* CoPd3 (I4/mmm): r2SCAN total magnetic moment per formula unit 3.17 Bohr magnetons